Simulation summary

| crystal | symmetry | method | remark | mixing enthalpy with respect to P4mm MnFePtNi₃ and P4mm CuFePtNi₃ [meV atom⁻¹] |
|---|---|---|---|---|
| tetragonal MnCuFe₂Pt₂Ni₆ | I4mm, No. 107 | BEEF-vdW | doubtful: it includes the strain energy of another functional's geometry | -22.45 |